## CuGePS in #160, pair: Cu Ge
a learned potential results
lowest two-atom swap energy from a machine-learned potential (MLIP-relaxed cells, no DFT relaxation): 1.24 eV
MLIP energy of the most stable alternative ordering relative to the crystal (smallest cells, or any cell if clearly below the crystal, relaxed with the MLIP but not DFT): 111 meV per atom